DFT results

rhombohedral Bi₃FeNi₂S₈ (No. 166) / HSE06 (remark: doubtful; another spin order may be lower) / magnetic moment 1.00 μB per formula unit
tetragonal Bi₂SiS₅ (No. 139) / r²SCAN+rVV10 / net magnetic moment 0.00 μB/formula unit
triclinic Mn₆Fe₁₇O₃₂ (No. 2) / r²SCAN+U / net moment per formula unit 54.00 μB
hexagonal Ti₉Cr₄Ni (No. 194) / r²SCAN / net moment 1.52 μB/formula unit
rhombohedral RuRhCo₂ (No. 166) / GGA-PBEsol (remark: doubtful; another spin order may be lower) / magnetic moment 2.59 μB/formula unit
cubic Co₂FeSi (No. 225) / r²SCAN / net moment 5.98 μB/formula unit
hexagonal NaLiSn₂Te₃ (No. 186) / r²SCANh / net magnetic moment 0.00 μB/formula unit
tetragonal SrLaO₂ (No. 141) / r²SCAN / net magnetic moment 0.00 μB per formula unit